Computed values

* MgZr₃Os₂(001) (space group P4/mmm, tetragonal): r²SCAN (remark: on the Zr side of (001), nearest to Zr) activation barrier Ea for dissociative adsorption of H₂(g) calculated with the r2SCAN functional 0.044 eV, ETS(H₂ dissociation, r²SCAN) 0.04 eV
* Y3GaN2 (space group P63/mmc), (10-10) surface: r²SCAN (remark: on (10−10)) activation barrier Ea for dissociative adsorption of H₂(g) calculated with the r2SCAN functional 0 eV
* chalcopyrite MgSiAs₂(102): r²SCAN (remark: on (102), nearest to As and Si) activation barrier Ea for dissociative adsorption of H₂(g) calculated with the r2SCAN functional 0.454 eV, Ea(H₂* dissociation, r2SCAN) 0.56 eV, ETS(H₂ dissociation, r²SCAN) 0.45 eV